Calculated properties

GGA-PBEsol predicts that tetragonal Au$_{2}$Ca$_{2}$BiSb [P$\bar{4}$m2] has a unit-cell volume (6 atoms) of 155.4 Å³ and a volume per atom of 25.89 Å³.

GGA-PBE predicts that trigonal ZnCd$_{2}$S$_{2}$Se [P3m1] has a cell volume (Z = 1) of 151.7 Å³ and a volume per atom of 25.29 Å³.

SevenNet-l3i5 (machine-learned potential) predicts that SnHfSi2O8 [Cmmm] has a conventional cell volume of 246.3 Å³ and a number of atoms in the cell of 24.

r²SCAN+rVV10 predicts that trigonal VMo$_{2}$Te$_{4}$Se$_{2}$ [P3m1] has a unit cell volume (Z = 1) of 222.1 Å³.

r²SCAN+rVV10 predicts that orthorhombic Cs$_{2}$Rb$_{2}$CaIn$_{2}$As$_{4}$ [Pccm] has a volume of the unit cell (22 atoms) of 791.3 Å³.

r²SCAN+rVV10 predicts that cubic CsOs$_{2}$O$_{6}$ [Fd$\bar{3}$m] has a cell volume of 1037 Å³ and a number of formula units Z of 8.

GGA-PBEsol predicts that orthorhombic NbMo$_{2}$Al$_{9}$ [Fmmm] has a cell volume V of 725.5 Å³ and a number of atoms in the cell of 48.

GGA-PBEsol gives AlPO4 [P6422] a unit cell volume (Z = 3) of 258.8 Å³ and a volume per atom of 14.38 Å³.

r²SCAN+SOC gives orthorhombic Ca$_{2}$MgZnGa$_{4}$Al$_{2}$ [C222] a unit cell volume of 399.2 Å³ and a number of formula units Z of 2.

BEEF-vdW gives monoclinic AgAuSnO$_{2}$ [C2/c] a cell volume V (20 atoms) of 366.4 Å³.

GGA-PBE gives rhombohedral Na$_{2}$TaNbO$_{6}$ [R3] a cell volume V (hexagonal axes, 30 atoms) of 368.0 Å³.

r²SCAN+U gives monoclinic Sc$_{2}$WO$_{6}$ [P2/c] a unit cell volume of 392.4 Å³, a number of atoms in the cell of 36 and a volume per atom of 10.90 Å³.

r²SCAN predicts that rhombohedral SbRuF$_{6}$ [R$\bar{3}$] has a unit cell volume (hexagonal axes) of 355.8 Å³, a number of formula units Z of 3 and a volume per atom of 14.83 Å³.

r²SCAN+U gives tetragonal Cr$_{2}$OsO$_{6}$ [P4$_{2}$/mnm] a unit cell volume (18 atoms) of 182.3 Å³.

PET-OMat-S (machine-learned potential) gives emplectite CuBiS$_{2}$ a unit cell volume of 357.9 Å³ and a number of atoms in the cell of 16.

vdW-DF2 predicts that half-Heusler HfRuSb has a unit cell volume of 271.0 Å³, a number of atoms in the cell of 12 and a volume per atom of 22.59 Å³.

GGA-PBEsol predicts that PdNi2Zn3 [P4/mmm] has a unit cell volume of 73.41 Å³ and a number of formula units Z of 1.

r²SCAN predicts that ScFeCo [Imma] has a cell volume (Z = 4) of 170.9 Å³.

r²SCAN predicts that GaSiO3 [P-31m] has a unit cell volume of 114.2 Å³ and a number of atoms in the cell of 10.

SevenNet-l3i5 (machine-learned potential) predicts that BaSr2FeO5 [Immm] has a conventional cell volume (18 atoms) of 276.1 Å³.

LDA gives orthorhombic BaZnOS [Cmcm] a volume of the conventional unit cell (Z = 4) of 295.3 Å³.

PET-MAD-S 1.6 (machine-learned potential) predicts that Sr2ZnO2I2 [C2/m] has a unit-cell volume of 347.4 Å³ and a number of formula units Z of 2.

EAM (force field) gives rhombohedral NiPd [R$\bar{3}$m] a cell volume V (hexagonal axes) of 79.21 Å³, a number of formula units Z of 3 and a volume per atom of 13.20 Å³.

PBEsol+U gives MgZn2O3 [P-3m1] a cell volume V of 57.69 Å³ and a number of atoms in the cell of 6.